Calculated properties

Task: estimate the DFT (r2SCAN) result for Mg4NiSn (Immm, orthorhombic).
Answer: width of the energy range where the principal components of Re ε differ in sign 0.00 eV and average imaginary part of the interband relative permittivity (800–2500 nm) 42

Task: estimate the DFT (r2SCAN) result for Y2AlGe2 (P4/mbm, tetragonal).
Answer: unscreened Drude ħω_p 3.23 eV, smallest principal value of unscreened ħω_p 3.03 eV, lowest-energy plasmon 15.59 eV, solar absorptivity of the opaque material 47 %, light transmittance τ_v of a 10 nm layer 17 % and width of the energy range where the principal components of Re ε differ in sign 0.00 eV

Task: estimate the r²SCAN+rVV10 result for Fr2CoS2 (Ibam, orthorhombic).
Answer: calculated minimum direct band gap 1.49 eV and calculated E_gap with SO coupling 1.48 eV

Q: What does DFT (r2SCAN) give for La5Y3O12 (I212121, orthorhombic)?
A: The constant-volume specific heat capacity at 298 K is 0.367 J g⁻¹ K⁻¹.

Task: estimate the hybrid DFT (HSE06) result for a H interstitial defect (H_i) in BaIn2Se4 (Fddd, orthorhombic).
Answer: charge-state transition level (+/-) referenced to the VBM 1.82 eV and charge-state transition level (+/-) under the CBM 0.85 eV

Q: What does r²SCAN + SOC give for holes in YbAuSb (P63mc) (remark: The undoped crystal's own electrons and holes change the coefficient by 10 μV/K or more up to 10²¹ per cm³ at 300 K, up to 10²¹ at 600 K and up to 10²¹ at 900 K, and the second set's often at heavier doping and lower temperature too. Those values, of which some even have their sign reversed, hang on the overlap, and on giving electrons and holes the same relaxation time. r2SCAN can close a real gap)?
A: The thermopower S with 1e+18 carriers/cm³ at 600 K is -102 uV/K, the thermopower S with 1e+19 carriers/cm³ at 600 K is -102 uV/K, the thermopower S with 1e+20 carriers/cm³ at 600 K is -102 uV/K and the thermopower S with 1e+21 carriers/cm³ at 600 K is -108 uV/K.

Q: What does r²SCAN with HSE06 band edges give for a substitutional F impurity at the O site (FO) in Sr2Bi2O2S3 (C2/m, monoclinic)?
A: The charge-state transition level (+/0) referenced to the VBM is 1.56 eV and the charge-state transition level (+/0) under the CBM is 0.52 eV.

Task: estimate the DFT (r2SCAN) result for the (010) WReB4 surface (Pmma, orthorhombic).
Answer: γ_surf 3.8 J/m²

Q: What does r²SCAN+rVV10 give for Ca4As2Se (Fd-3m, cubic)?
A: The 1D u_rms(Ca) at 0 K is 0.055 Å, the 1D u_rms(As) at 0 K is 0.047 Å and the 1D u_rms(Se) at 0 K is 0.050 Å.

Task: estimate the DFT (r2SCAN) result for Ag2GaAlS4 (I-4, tetragonal).
Answer: elastic shear modulus 20.3 GPa, modulus of elasticity 55.4 GPa, ν 0.37, density 4.28 g/cm³, bulk modulus (K) 69.0 GPa and universal elastic anisotropy index 0.69

Q: What does hybrid DFT (HSE06) give for the inner-shell 4f7/2 electrons of Bi atoms in pyrochlore bismuth tin oxide?
A: The binding energy with respect to the top of the valence band is 155.49 eV.

Task: estimate the r²SCAN+U and HSE06 result for NaCoF3 (Pnma).
Answer: ε_s 8